Calculated properties

barium nickel phosphide (BaNiP) in Cmce was studied in r2SCAN, where its permittivity at 633 nm (ε1) equals 2.3 and its permittivity at 633 nm (ε2) equals 9.6.
Within r2SCAN, Ti$_{6}$NS$_{2}$ in C2/m is found to have a permittivity at 633 nm (ε1) of -0.96 and a permittivity at 633 nm (ε2) of 23.
magnesium rhodium boride (Mg$_{2}$RhB$_{6}$) in Pbam was studied in r2SCAN, where its permittivity at 633 nm (ε1) equals 14 and its permittivity at 633 nm (ε2) equals 14.
the Mg-Au-In compound Mg$_{5}$AuIn$_{2}$ in Pbam was studied in r2SCAN, where its permittivity at 633 nm (ε1) equals -29 and its permittivity at 633 nm (ε2) equals 21.
Within r2SCAN, magnesium rhodium germanide (Mg$_{2}$Rh$_{5}$Ge) in Pbam is found to have a permittivity at 633 nm (ε1) of -7.0 and a permittivity at 633 nm (ε2) of 21.
Within r2SCAN, the Ba-La compound BaLa$_{3}$ in P4/mmm is found to have a permittivity at 633 nm (ε1) of -9.8 and a permittivity at 633 nm (ε2) of 18.
SrPdGa6 in P4/mmm was studied in r2SCAN, where its permittivity at 633 nm (ε1) equals -4.2 and its permittivity at 633 nm (ε2) equals 20.
the Y-Mg-Cu compound Y$_{2}$MgCu$_{3}$ in P$\bar{3}$m1 was studied in r2SCAN, where its permittivity at 633 nm (ε1) equals -5.5 and its permittivity at 633 nm (ε2) equals 9.4.
Within r2SCAN, the Mg-Zr-Ag compound MgZrAg$_{2}$ in P4/mmm is found to have a permittivity at 633 nm (ε1) of -3.9 and a permittivity at 633 nm (ε2) of 7.7.
Within r2SCAN, calcium nickel silicide (CaNi$_{2}$Si$_{2}$) in P4/nmm is found to have a permittivity at 633 nm (ε1) of -6.9 and a permittivity at 633 nm (ε2) of 12.
lanthanum palladium arsenide (LaPd$_{2}$As$_{2}$) in I4/mmm was studied in r2SCAN, where its permittivity at 633 nm (ε1) equals 2.9 and its permittivity at 633 nm (ε2) equals 12.
nickel antimonide (Ni$_{8}$Sb) in I4/mmm was studied in r2SCAN, where its permittivity at 633 nm (ε1) equals -11 and its permittivity at 633 nm (ε2) equals 19.
Within r2SCAN, the La-Rh-Al compound LaRh$_{2}$Al$_{3}$ in Cmcm is found to have a permittivity at 633 nm (ε1) of -4.6 and a permittivity at 633 nm (ε2) of 13.
the Hf-Pd-Zn compound HfPdZn$_{2}$ in F$\bar{4}$3m was studied in r2SCAN, where its permittivity at 633 nm (ε1) equals -6.4 and its permittivity at 633 nm (ε2) equals 13.
Within r2SCAN, Li9Al4 in C2/m is found to have a permittivity at 633 nm (ε1) of 3.5 and a permittivity at 633 nm (ε2) of 14.
Hg$_{2}$SeS in I$\bar{4}$2d was studied in r²SCAN+rVV10, where its permittivity at 633 nm (ε1) equals 9.1 and its permittivity at 633 nm (ε2) equals 4.5.